crystal, symmetry, case, method, result
ScFe3, R-3m, -, r²SCAN, 11 component of the elastic stiffness tensor in Voigt notation 203 GPa; 12 component of the elastic stiffness tensor in Voigt notation 70.1 GPa; 13 component of the elastic stiffness tensor in Voigt notation 77.8 GPa; 33 component of the elastic stiffness tensor in Voigt notation 242 GPa; 44 component of the elastic stiffness tensor in Voigt notation 59.9 GPa; 14 component of the elastic stiffness tensor in Voigt notation 7.5 GPa
HfZrNbTe6, P3m1, +0.8% biaxial strain in the (0001) plane, r2SCAN+rVV10, volume 29.8 A^3/atom